Calculations on cubic cesium manganese fluoride Cs2MnF6 (Fm-3m) with DFT (PBEsol) yield a magnetic moment of 3.00 μB per formula unit.
Calculations on Ti5MnRu4 (P4/mmm) with r2SCAN meta-GGA yield a magnetic moment of 0.55 μB per formula unit.
With r2SCAN+rVV10, we obtain for vacancy-ordered double perovskite Br6Rb2Sn a magnetic moment of 0.00 μB per formula unit.
Calculations on monoclinic GeS6Si2 (C2/c) with r2SCAN+rVV10 yield a magnetic moment of 0.00 μB per formula unit.
With HSE06 hybrid DFT, we obtain for trigonal ReS3SeW (P3m1) (remark: another spin order may be lower) a magnetic moment of 0.76 μB per formula unit.
Calculations on orthorhombic sodium nickel manganese oxide NaNiMnO4 (Imma) with r2SCAN meta-GGA (remark: another spin order may be lower) yield a magnetic moment of 4.00 μB per formula unit.
With v2-sregTM, we obtain for tetragonal vanadium nickel silicide VNi2Si3 (I-42d) (remark: another spin order may be lower) a magnetic moment of 0.96 μB per formula unit.
Calculations on tetragonal strontium chromium ruthenium oxide Sr2CrRuO6 (P4/mbm) with r2SCAN meta-GGA yield a magnetic moment of 0.00 μB per formula unit.
With r2SCAN meta-GGA, we obtain for Cu2MgCr4S8 (R-3m) a magnetic moment of 12.0 μB per formula unit.
Calculations on tetragonal copper nickel oxide Cu2NiO4 (I4_1/a) with r2SCAN+U yield a magnetic moment of 0.00 μB per formula unit.
Calculations on rhombohedral AsBSi2 (R3m) with r2SCAN meta-GGA yield a magnetic moment of 0.00 μB per formula unit.
Calculations on orthorhombic zinc platinum sulfide ZnPtS2 (Pnnm) with r2SCAN+rVV10 yield a magnetic moment of 0.00 μB per formula unit.
Calculations on monoclinic MnO8P2W (P2_1/m) with PBE+U (remark: other calculations of this phase find no net moment) yield a magnetic moment of 3.0 μB per formula unit.
With rev-vdW-DF2, we obtain for rhombohedral S2Se2TaV (R3m) (remark: another spin order may be lower) a magnetic moment of 0.77 μB per formula unit.
Calculations on orthorhombic thallium molybdenum chloride TlMoCl4 (Cmcm) with r2SCAN+U+rVV10 yield a magnetic moment of 0.00 μB per formula unit.
With r2SCAN meta-GGA, we obtain for tetragonal Ta4WFe intermetallic (P4/mmm) a magnetic moment of 0.00 μB per formula unit.
With r2SCAN+rVV10, we obtain for orthorhombic PSe3Y (P2_12_12_1) a magnetic moment of 0.00 μB per formula unit.
With r2SCAN meta-GGA, we obtain for monoclinic zirconium cobalt selenide Zr4CoSe8 (C2/m) (remark: another spin order may be lower) a magnetic moment of 1.84 μB per formula unit.
Calculations on tetragonal CCrFe2Sn (P4/mmm) with DFT-LDA (remark: another spin order may be lower) yield a magnetic moment of 3.93 μB per formula unit.
Calculations on orthorhombic MgTiAu2 intermetallic (Pmmm) with r2SCAN meta-GGA yield a magnetic moment of 0.99 μB per formula unit.
Calculations on triclinic zirconium molybdenum oxide ZrMoO4 (P-1) with r2SCAN meta-GGA yield a magnetic moment of 0.00 μB per formula unit.
With r2SCAN meta-GGA, we obtain for cubic Al2CLa6N (Fm-3m) a magnetic moment of 0.00 μB per formula unit.
With r2SCAN meta-GGA, we obtain for trigonal lithium gadolinium zinc germanide LiGdZn2Ge2 (P-3m1) (remark: the magnetic order is undecided) a magnetic moment of 7.03 μB per formula unit.
With r2SCAN+U, we obtain for hexagonal sodium copper nickel oxide NaCuNi3O8 (P6_3/mmc) a magnetic moment of 0.00 μB per formula unit.